When Nb_Ta in Ta0.2857O0.7143 glass (mean over sites) is calculated with HSE06 (remark: this method failed its lab check; a learned potential made the glass), the effective correlation energy U (charge -1) is 0.72 eV.
We ran r2SCAN on orthorhombic Al2PtPd5 (#55) and found that its unscreened plasma energy of free electrons is 4.81 eV, its least unscreened plasma energy over polarisations is 4.72 eV, its sunlight absorbed by an opaque piece is 38 %, its daylight through a 10 nm film is 15 %, its width of hyperbolic range is 0.00 eV and its mean interband ε2 from 800 to 2500 nm is 26.
When tetragonal Ag3CoY4 (#123) is calculated with r2SCAN, the electrons per atom (filled shells, Y 4d) is 2.2, the band centre from the Fermi level (filled shells, Y 4d) is -1.80 eV, the electrons per atom (filled shells, Co 3d) is 7.8, the band centre from the Fermi level (filled shells, Co 3d) is -1.90 eV, the electrons per atom (filled shells, Ag 4d) is 9.7 and the band centre from the Fermi level (filled shells, Ag 4d) is -5.25 eV.
We ran r2SCAN on monoclinic AsP3O9 (#9) and found that its mean Bader charge (As) is 2.02 e, its mean Bader charge (P) is 3.88 e and its mean Bader charge (O) is -1.52 e.
When tetragonal TiBaLi2O4 (#121) is calculated with HSE06, the lowest optical phonon at the zone centre (negative if imaginary) is 139.7 cm⁻¹.
We ran MACE-MPA-0 (machine-learned potential) on hexagonal Cd2Ti (#191) and found that its elastic constant C44 is 27.51 GPa, its Poisson's ratio (Hill average) is 0.297, its longitudinal speed of sound in a polycrystal is 4.063 km/s, its transverse speed of sound in a polycrystal is 2.184 km/s and its elastic Debye temperature is 269.4 K.
When rhombohedral ZnHg4SSe4 (#160) is calculated with PBEsol, the energy of formation is -0.28 eV per atom.
When orthorhombic Pt3Co2Cr (#65) is calculated with r2SCAN, the states at the Fermi level is 0.54 per eV per atom.
When monoclinic ZnVTi4 (#12) is calculated with r2SCAN, the log moment slope with log volume is 1.34 and the hydrostatic bulk modulus is 116 GPa.
When the (10-14) rhombohedral FeF3 surface (terminated by F over FeF, from the bulk band edges) is calculated with r²SCAN+U, the surface ionization energy is 11.28 eV.
We ran r²SCAN+rVV10 on cubic ordered In0.25Ga0.75Sb (#215) and found that its mean linear thermal expansion at 300 K is 6.5 ppm/K, its mean linear thermal expansion from 300 to 1000 K is 6.9 ppm/K, its fully quasi harmonic thermal expansion at 300 K is 6.7 ppm/K, its mean Gruneisen parameter at 300 K is 0.77, its thermal pressure at 300 K is 1.0 MPa/K and its zero point swelling is 0.31 % of volume.
We ran HSE06 on orthorhombic Hg2SnPb3Te6 (#65) and found that its calculated band gap is 0.00 eV.
When V2Co2GaSb (I-42d) is calculated with r2SCAN, the energy of formation is -0.22 eV per atom.
We ran r²SCAN+DMFT at 600 K with a fixed double counting on hexagonal PtRh4Co3 (#187) (double counting: fixed, bands: r2scan, kelvin: 600) and found that its magnetic ions' share of the states at the poorer edge of the gap by DMFT, taken as 0 if there is no gap or a wide band sets it is 0.00 %.
We ran r2SCAN on monoclinic Zr2CN (#15) and found that its resistivity times mean free path along worst axis is 14.2 ×10⁻¹⁶ Ω m².
We ran r²SCAN+U shifted to the HSE06 gap on triclinic CoLiBO3 (#2) and found that its onset of direct absorption at 1 per μm is 5.06 eV, its calculated onset above band gap is 0.09 eV, its onset of direct absorption at 10 per μm is 5.77 eV, its direct absorption at 589 nm is 0.00 per μm and its efficiency of an ideal solar cell 0.5 μm thick by direct absorption is 0.0 %.
When monoclinic SnGaPd3 (#11) is calculated with r2SCAN, the volume is 16.3 Å³ per atom.
When orthorhombic Te6O11Cl2 (#63) is calculated with r²SCAN+rVV10, the electron density of states mass is 3.2 m_e, the effective density of conduction states at 300 K is 1.4e+20 per cm³, the distance to the next conduction band is 0.00 eV, the hole mass is 3.0 m_e, the hole density of states mass is 4.7 m_e and the effective density of valence states at 300 K is 2.6e+20 per cm³.
As measured, Co3S4 (Fd-3m) has a formation enthalpy of -359.2 kJ/mol (298 K). We ran r2SCAN on monoclinic Co3S4 (#12) and found that its energy of formation is -0.47 eV per atom.
In the lab, undoped MoBaO4 (scheelite, I41/a) shows an optical gap of 4.3 eV (powder, solid-state synthesis at 900 C, crystallite size 154 nm, UV-Vis absorption). We ran PBEsol on vanadium substituting for molybdenum in tetragonal MoBaO4 (#141) (1 in 8) and found that its calculated widest gap near the Fermi level is 3.584 eV and its calculated gap between filled and empty levels is 0.106 eV.
When cubic TaHf2N4 (#227) is calculated with r2SCAN, the field gradient's asymmetry (N) is 0.00, the quadrupole coupling size (N) is 0.258 MHz and the highest NQR line (N) is 0.194 MHz.
We ran r²SCAN+U on Mg2FeAsO6 (R3) and found that its Neel temperature is 7.2 K, its mean field temperature is 19 K and its Curie Weiss temperature is -51 K.
We ran HSE06 on triclinic C11H5AuCl2F5N (#2) and found that its calculated band gap is 3.47 eV.
We ran r2SCAN on LiCoUS3 (P21/m) and found that its hole mass (along b) is 2.0 m_e and its hole mass (along a) is 41 m_e.
We ran HSE06 on orthorhombic HfCu2BaSe4 (#23) and found that its volume is 27.5 Å³ per atom.
When monoclinic Cu2Ni2IrCo (#12) (on the lattice of CoIrPt2Cu2) is calculated with PBEsol+SOC, the density of states within about 0.2 eV of the Fermi level is 1.278 states/eV per atom, the largest spin moment on one atom is 1.855 μB and the largest orbital moment on one atom, in size is 0.124 μB.
When W_Ta in rhombohedral TaAgO3 (#167) is calculated with DD-RSH-CAM, the transition level above valence band (+1/0) is 3.19 eV, the transition level below conduction band (+1/0) is 1.06 eV, the transition level above valence band (0/-1) is 3.46 eV, the transition level below conduction band (0/-1) is 0.79 eV, the transition level above valence band (-1/-2) is 3.62 eV and the transition level below conduction band (-1/-2) is 0.62 eV.
We ran HSE06 with spin–orbit coupling on free holes in spinel In2CdO4 and found that its Seebeck coefficient at 300 K (doping 1e+18 per cm³) is 845 μV/K, its Seebeck coefficient at 300 K (doping 1e+19 per cm³) is 647 μV/K, its Seebeck coefficient at 300 K (doping 1e+20 per cm³) is 448 μV/K and its Seebeck coefficient at 300 K (doping 1e+21 per cm³) is 247 μV/K.
We ran r2SCAN on Y6As2P3S (C2/m) and found that its unscreened plasma energy of free electrons is 3.41 eV, its least unscreened plasma energy over polarisations is 3.33 eV, its lowest plasmon is 1.01 eV, its width of clear window above plasmon is 0.39 eV, its sunlight absorbed by an opaque piece is 65 % and its daylight through a 10 nm film is 45 %.
When orthorhombic ZnGeAsP (#24) (at 600 K) is calculated with r2SCAN, the cubic forces at classical thermal displacements percent of harmonic is 23, the four phonon percent of heat carrying phonons scattering is 15 and the tunnelling percent of conductivity is 2.
We ran r2SCAN on the (110) cubic SnPtTe surface (#198) (terminated by 2 Te over Pt2SnTe, from the bulk band edges) and found that its surface electron affinity is 5.11 eV.
We ran HSE06+D3(BJ) on triclinic C22H19NOSe (#1) (at 2 GPa) (remark: doubtful: the cell isn't fully relaxed) and found that its calculated band gap is 2.98 eV.